Q: What does DFT (LDA) give for Cu3Au-type Mn₃Ge?
A: The volume of the conventional unit cell (4 atoms) is 44.79 Å³.

Q: What does DFT-r2SCAN give for Ca2Ag3In5 in Cmc21?
A: The conventional cell volume (Z = 4) is 946.8 Å³.

Q: What does DFT-PBEsol give for Zn₃CdMgSe₅ in R3m, #160?
A: The volume of the unit cell (hexagonal axes) is 727.9 Å³ and the number of formula units Z is 3.

Task: estimate the DFT-PBEsol result for CuNiCa₂ in R3m, #160.
Answer: volume of the conventional unit cell (hexagonal axes) 299.9 Å³, number of formula units Z 3 and volume per atom 24.99 Å³

Task: estimate the DFT-r2SCAN result for SnCuSm in P6₃mc, #186.
Answer: conventional cell volume (6 atoms) 134.5 Å³

Task: estimate the DFT-PBEsol result for Cd₂BaRb₂Se₃S in Cm, #8.
Answer: cell volume V (Z = 2) 583.3 Å³

Task: estimate the DFT-PBE result for CdS (cadmium sulphide) in P3m1, #156.
Answer: unit cell volume (16 atoms) 416.4 Å³ and volume per atom 26.02 Å³

Q: What does DFT-PBE give for Ir4GeSi3 in Pm?
A: The volume of the unit cell (8 atoms) is 118.6 Å³.

Q: What does GFN1-xTB (tight binding) give for NiCo₂Si₆ in C2/c, #15?
A: The cell volume is 502.7 Å³ and the number of formula units Z is 4.

Task: estimate the r2SCAN+U+rVV10 result for MnThI6 in C2.
Answer: unit cell volume 662.7 Å³ and number of formula units Z 2

Task: estimate the rev-vdW-DF2 result for WOF₄ (tungsten oxytetrafluoride) in P-1, #2.
Answer: cell volume V (Z = 4) 356.6 Å³

Q: What does DFT-r2SCAN give for In₅Zn in Cmmm, #65?
A: The unit cell volume (Z = 2) is 291.8 Å³.